Ba3Dy2P4S16 [Pbcn] was studied in vdW-DF3-opt2, where its formation energy equals -1.25 eV/atom.
a P-6m2 TaN (11-20)/P21/m HfS3 (001) junction was studied in r2SCAN+rVV10, where its shortest distance across equals 2.42 Å and its interface dipole equals -0.02 eV.
F replacing Te in O2TeY2 [I4/mmm] was studied in DD-RSH-CAM, where its transition level above valence band (+1/0) equals 1.88 eV and its transition level below conduction band (+1/0) equals 0.05 eV.
Within r²SCAN, RuAuZn2 [P4/mmm] is found to have a volume of 14.3 Å³/atom.
Within r²SCAN, FeNiB [Pnma] is found to have a density of 7.69 g/cm³, a cohesive energy of 5.43 eV/atom and a states at Fermi level of 0.377 per eV per atom.
Al11Ti4Zn [P4mm] was studied in r²SCAN, where its permittivity at 633 nm (ε1) equals 4.7 and its permittivity at 633 nm (ε2) equals 28.
Within r²SCAN, IrSbSe [P21/c] is found to have an elastic constant (C44) of 74.6 GPa, an elastic constant (C55) of 59.9 GPa, an elastic constant (C66) of 86.9 GPa, an elastic constant (C15) of 18.5 GPa, an elastic constant (C25) of -7.7 GPa and an elastic constant (C35) of 1.0 GPa.
Sr2TmNbO6 [Imm2] (gap: HSE06, wavelength: 193, thickness: 500) was studied in r²SCAN (remark: 4f levels left out), where its theoretical Kane energy of the transition across the least direct gap equals 0.01 eV.
K replacing Sr in O6SrTa2 [Pnma] (1 out of 4) was studied in r²SCAN, where its lattice constant a equals 11.03 Å, its lattice constant b equals 7.697 Å, its lattice constant c equals 5.684 Å, its mean distance from the doped site to its 8 nearest neighbours equals 2.729 Å and its change in volume per atom equals 1.645 %.
Within GGA-PBEsol, ordered AgGa1.5Al1.5 [R32] (remark: without LO-TO splitting) is found to have a highest zone-center phonon frequency of 338 cm-1.
Within r2SCAN with spin–orbit coupling, Ag2CrO4 [Fd-3m] (remark: The undoped crystal's own electrons and holes change the coefficient by 10 μV/K or more up to 10¹⁸ per cm³ at 900 K, and the second set's often at heavier doping and lower temperature too. Those values hang on the gap, and on giving electrons and holes the same relaxation time. r2SCAN usually makes a gap too narrow. HSE06 gives these bands a gap of 2.42 eV) is found to have a undoped conductivity over relaxation time (900 K) of 0.0024 ×10¹⁸ per Ω m s.
AlAu2GeLa [P4/nmm] was studied in r²SCAN, where its bulk modulus equals 104 GPa.
Pbam Bi2Al4O9(100) on I-4 BAsO4(100) was studied in r2SCAN+rVV10 with HSE06 band edges, where its valence offset (film less substrate) equals 5.43 eV and its conduction offset (film less substrate) equals 2.54 eV.
Within r2SCAN+D3(BJ), GaInTiY [F-43m] (constrained to the YScInGa lattice) is found to have a theoretical band gap of 0.00 eV.
A neutral Y vacancy in alpha-YSF [P4/nmm] (Y-rich) was studied in r²SCAN, where its formation energy equals 9.47 eV.
Hf8Rh3Ag [P4/mmm] was studied in r²SCAN, where its absorption of a small sphere in water (400 to 700 nm) equals 13 μm²/μm³ and its absorption of a small sphere in water (700 to 1350 nm) equals 5.7 μm²/μm³.
SrRh(BO3)2 [R-3] was studied in HSE06, where its theoretical band gap equals 1.26 eV.
HfAu4Al3 [R-3m] was studied in r²SCAN, where its states at the Fermi level equals 0.27 per eV per atom.
Within r²SCAN, Hf3IrRh2 [P-3m1] is found to have a states at the Fermi level of 0.82 per eV per atom.
EuGaO12Rb2Si4 [C2/c] was studied in r²SCAN, where its electrons per atom (filled shells, Ga 4s) equals 0.5, its band centre from the valence band top (filled shells, Ga 4s) equals -6.96 eV, its electrons per atom (filled shells, Ga 4p) equals 0.8, its band centre from the valence band top (filled shells, Ga 4p) equals -4.49 eV, its electrons per atom (filled shells, Si 3p) equals 0.9 and its band centre from the valence band top (filled shells, Si 3p) equals -4.80 eV.
The 155Gd Mössbauer resonance in GdGeTi [P4/nmm] was studied in r²SCAN, where its field gradient's asymmetry (Gd) equals 0.00.
As2Sc6SiTe3 [C2/m] was studied in r²SCAN, where its elastic constant (C11) equals 164 GPa, its elastic constant (C12) equals 30.0 GPa, its elastic constant (C13) equals 35.4 GPa, its elastic constant (C22) equals 142 GPa, its elastic constant (C23) equals 59.2 GPa and its elastic constant (C33) equals 136 GPa.
Within r²SCAN, Ba4Ir3O12Ta [R-3m] (temp. 300 K) is found to have a cubic forces at classical thermal displacements percent of harmonic of 15, a four phonon percent of heat carrying phonons scattering of 8 and a tunnelling percent of conductivity of 8.
As in place of Ge or Si at the interface of Si0.5Ge0.5 on Si(111) (0.65×10¹⁴ per cm²) was studied in r²SCAN (remark: the alloy is an ordered stand-in), where its segregation energy (from the interior of Si) equals 0.01 eV and its segregation energy (from the interior of Si0.5Ge0.5) equals -0.02 eV.